Simulation summary

According to HSE06 hybrid DFT, the complex formed by La on the Hf site and W on the Hf site in ordered Hf0.5Zr0.5O2 (space group Pc, monoclinic) (ordered alloy phase) (remark: some electrons of La_Hf–W_Hf(-4) may be the host's own; some electrons of La_Hf–W_Hf(-5) may be the host's own; La_Hf–W_Hf(-5) may not be converged) has a transition level above valence band (-4/-5) of 5.30 eV and a transition level below conduction band (-4/-5) of 0.28 eV.
At the HSE06 hybrid DFT level, a vacancy of O next to interstitial H in monoclinic ZrO2 (space group P21/c) (remark: the atom fills the vacancy) shows a transition level above valence band (+3/+1) of 2.42 eV, a transition level below conduction band (+3/+1) of 2.79 eV, a transition level above valence band (+1/0) of 4.87 eV, a transition level below conduction band (+1/0) of 0.34 eV, a transition level above valence band (0/-1) of 5.03 eV and a transition level below conduction band (0/-1) of 0.18 eV.
According to PBE0, the complex formed by Hf on the Si site and a N vacancy defect in β-Si3N4 (space group P63/m, hexagonal) has a transition level above valence band (+3/+1) of 0.65 eV, a transition level above valence band (+1/0) of 2.53 eV, a transition level above valence band (0/-1) of 3.32 eV, a transition level above valence band (-1/-2) of 5.21 eV and a transition level above valence band (-2/-3) of 5.89 eV.
According to DD-RSH-CAM, a native Mg interstitial in L-Mg2NF (remark: further charges may be stable) has a transition level above valence band (+2/0) of 4.04 eV and a transition level below conduction band (+2/0) of 0.84 eV.
At the DD-RSH-CAM level, Li on the Mg site in magnesium gallium oxide (MgGa4O7) (space group C2/c, monoclinic) (remark: further charges may be stable) shows a transition level above valence band (0/-1) of 2.81 eV and a transition level below conduction band (0/-1) of 3.68 eV.
At the r2SCAN+rVV10 with HSE06 band edges level, Ag on the W site in 2H-WSe2 (remark: further charges may be stable) shows a transition level above valence band (+1/0) of 0.18 eV, a transition level below conduction band (+1/0) of 1.32 eV, a transition level above valence band (0/-1) of 0.68 eV, a transition level below conduction band (0/-1) of 0.82 eV, a transition level above valence band (-1/-2) of 1.14 eV and a transition level below conduction band (-1/-2) of 0.36 eV.
At the HSE06 hybrid DFT level, Nb on Si's site in Si5O(PO4)6 (space group R-3) (site 6c at 0 0 0.18) (remark: further charges may be stable) shows a transition level above valence band (+1/0) of 3.73 eV, a transition level below conduction band (+1/0) of 4.11 eV, a transition level above valence band (0/-1) of 5.50 eV, a transition level below conduction band (0/-1) of 2.35 eV, a transition level above valence band (-1/-3) of 6.24 eV and a transition level below conduction band (-1/-3) of 1.60 eV.
According to HSE06 hybrid DFT, N on the Te site in YCuTeS (space group P21/c, monoclinic) has a transition level above valence band (0/-1) of 0.01 eV and a transition level below conduction band (0/-1) of 1.12 eV.
At the HSE06 hybrid DFT level, O vacancy in zircon-type ScAsO4 (space group I41/amd) (remark: further charges may be stable) shows a transition level above valence band (+2/0) of 2.33 eV and a transition level below conduction band (+2/0) of 3.67 eV.
At the HSE06 hybrid DFT level, Co on the Al site in strontium aluminum arsenide (Sr3AlAs3) (space group Cmce, orthorhombic) shows a transition level above valence band (0/-1) of 0.40 eV and a transition level below conduction band (0/-1) of 1.18 eV.
According to HSE06 hybrid DFT, Cl on S's site in Sr3B2S6 (space group C2/c) (site 8f at 0.22 0.31 0.78) has a transition level above valence band (+1/-1) of 2.50 eV and a transition level below conduction band (+1/-1) of 0.80 eV.
According to DD-RSH-CAM, N on O's site in SI2O6 (space group C2/c) (site 8f at 0.22 0.49 0.14) has a transition level above valence band (+1/0) of 0.75 eV, a transition level below conduction band (+1/0) of 3.19 eV, a transition level above valence band (0/-1) of 2.05 eV and a transition level below conduction band (0/-1) of 1.90 eV.